Simulation summary

Q: What does r2SCAN and HSE06 give for SrCrSeO6 (C2)?
A: The largest longitudinal piezoelectric stress constant is 0.58 C/m2, the highest longitudinal piezoelectric charge constant d is 8.4 pC/N, the largest shear piezoelectric modulus d is 21.6 pC/N, the magnitude of the piezoelectric charge constant under hydrostatic pressure is 1.8 pC/N, the maximum longitudinal piezoelectric voltage coefficient is 64.7 mV m/N and the maximum piezoelectric coupling k² for the thickness mode is 1.1 %.

Q: What does r2SCAN+rVV10 give for the (001) facet of Sr₃GaP₃ (Cmce) (outermost layer Sr, subsurface 2 Sr, from the bulk band edges)?
A: The valence band maximum below the vacuum level is 3.42 eV.